Computed values

According to DFT-r2SCAN, yttrium pentaphosphide (P21/m, no. 11) has a strongest Raman line of 441 cm-1, a strongest Raman line percent of area of 46, a strongest Raman line efficiency of 8300 ×10⁻⁹ per cm per sr, a total Raman efficiency of 18000 ×10⁻⁹ per cm per sr and a mean electronic permittivity of 11.35.
According to DFT-r2SCAN, AlCuSeTe (I212121, no. 24) has a strongest Raman line of 173 cm-1, a strongest Raman line percent of area of 42, a strongest Raman line efficiency of 2600 ×10⁻⁹ per cm per sr, a total Raman efficiency of 6100 ×10⁻⁹ per cm per sr and a mean electronic permittivity of 7.84.